DFT results

compound & space group & system & functional & calculated band gap [eV] \\
\hline
Ba$_{2}$TcH$_{7}$ & Cm, no. 8 & applied [001]–[010] shear of +4.5% & HSE06 & 2.68 \\